Within r2SCAN meta-GGA, Cu6BaP4 (I4/mmm, no. 139) is found to have an ε1 at 633 nm of -4.7 and an imaginary part of the dielectric function at 633 nm of 1.7.